1. KZnBi (space group P6_3/mmc): DFT (PBE) magnetic moment 0.00 μB per formula unit
2. Tm2NiSn6 (space group Cmmm): r2SCAN+rVV10 (remark: 4f moments left out) magnetic moment 0.00 μB per formula unit
3. MnFeCo4AlSi (space group P4/mmm): r2SCAN meta-GGA magnetic moment 10.0 μB per formula unit
4. Fr2MoI6 (space group Fm-3m): r2SCAN+U+rVV10 magnetic moment 0.00 μB per formula unit
5. Mn2SeO4 (space group Fddd): PBE+U magnetic moment 0.00 μB per formula unit
6. LaRh6Be4 (space group P-6m2): r2SCAN meta-GGA magnetic moment 0.00 μB per formula unit
7. LiCrSe2 (space group R-3m): PBEsol+U (remark: other calculations of this phase find no net moment) magnetic moment 3.0 μB per formula unit
8. LiCuCoO2 (space group Pnma): PBE+U magnetic moment 0.00 μB per formula unit
9. Nb4SiTe2S2 (space group I4/mmm): r2SCAN+rVV10 magnetic moment 0.00 μB per formula unit
10. MnCoGe (space group I4mm): PBEsol+SOC (remark: another spin order may be lower) magnetic moment 2.90 μB per formula unit
11. CaSn2As2 (space group R-3m): r2SCAN+rVV10 magnetic moment 0.00 μB per formula unit
12. Cs2ZnMnCl6 (space group Fm-3m): r2SCAN+U+rVV10 magnetic moment 0.00 μB per formula unit
13. Sr3Fe3O8 (space group Cm): r2SCAN meta-GGA magnetic moment 4.00 μB per formula unit
14. Tb3Pt2Cd3 (space group P-62m): r2SCAN meta-GGA (remark: 4f moments left out) magnetic moment 0.00 μB per formula unit
15. ThRe2Si2C (space group P4/mmm): r2SCAN meta-GGA magnetic moment 0.00 μB per formula unit
16. RbLiAl2Se4 (space group Pma2): HSEsol magnetic moment 0.00 μB per formula unit
17. La4Cu3MoO12 (space group P2_1/m): r2SCAN meta-GGA magnetic moment 0.00 μB per formula unit
18. SeCl4 (space group I-43m): r2SCAN+D4 magnetic moment 0.00 μB per formula unit
19. FePb (space group Cmmm): HSE06 hybrid DFT (remark: another spin order may be lower) magnetic moment 2.98 μB per formula unit
20. Li4Eu2InSb (space group R-3m): r2SCAN meta-GGA magnetic moment 0.00 μB per formula unit
21. Li5Ti3Ge2O5(BO3)5 (space group P21/m): r2SCAN meta-GGA magnetic moment 0.00 μB per formula unit
22. YZrB4 (space group P6/mmm): r2SCAN meta-GGA magnetic moment 0.00 μB per formula unit
23. CoCu (space group P2/m): DFT (PBEsol) (remark: another spin order may be lower) magnetic moment 1.52 μB per formula unit
24. CdGaPS (space group R3m): HSE06 hybrid DFT magnetic moment 0.00 μB per formula unit
25. Cd(HF)(AsF6)2 (space group P2_1/c): PBE0 magnetic moment 0.00 μB per formula unit
26. SrIrBe (space group P6_3/mmc): r2SCAN meta-GGA magnetic moment 0.00 μB per formula unit
27. Ir2Ni (space group Cmmm): DFT (PBEsol) (remark: another spin order may be lower) magnetic moment 0.62 μB per formula unit
28. La2CuRuO6 (space group P21/c): r2SCAN meta-GGA magnetic moment 0.00 μB per formula unit
29. CrInTe4 (space group P2/m): vdW-DF-cx magnetic moment 0.00 μB per formula unit
30. SrPd2H3 (space group Immm): DFT (PBEsol) magnetic moment 0.00 μB per formula unit
31. Hg5O4Cl2 (space group Ibam): r2SCAN+rVV10 magnetic moment 0.00 μB per formula unit
32. NiHf2O6 (space group P2_12_12_1): r2SCAN+U magnetic moment 0.00 μB per formula unit